Simulation summary

Q: What does r²SCAN+U give for NiLiRb$_{5}$Si$_{2}$O$_{8}$ in C2/c?
A: The vib. free energy (50 K) is 63 meV/atom, the vib. free energy (100 K) is 59 meV/atom, the vib. free energy (200 K) is 44 meV/atom, the vib. free energy (298 K) is 20 meV/atom, the vib. free energy (600 K) is -88 meV/atom and the vib. free energy (1000 K) is -287 meV/atom.

Q: What does r²SCAN+rVV10 give for Rb3Sc3HfSe8 in R-3m?
A: The vib. free energy (50 K) is 25 meV/atom, the vib. free energy (100 K) is 20 meV/atom, the vib. free energy (200 K) is -4 meV/atom, the vib. free energy (298 K) is -38 meV/atom, the vib. free energy (600 K) is -188 meV/atom and the vib. free energy (1000 K) is -447 meV/atom.

Task: estimate the r²SCAN result for PrAl3(BO3)4 in C2/c.
Answer: vib. free energy (50 K) 108 meV/atom, vib. free energy (100 K) 107 meV/atom, vib. free energy (200 K) 103 meV/atom, vib. free energy (298 K) 93 meV/atom, vib. free energy (600 K) 35 meV/atom and vib. free energy (1000 K) -91 meV/atom

Task: estimate the r²SCAN result for CaGeWO$_{6}$ in P$\bar{3}$1c.
Answer: vib. free energy (50 K) 72 meV/atom, vib. free energy (100 K) 70 meV/atom, vib. free energy (200 K) 62 meV/atom, vib. free energy (298 K) 46 meV/atom, vib. free energy (600 K) -37 meV/atom and vib. free energy (1000 K) -201 meV/atom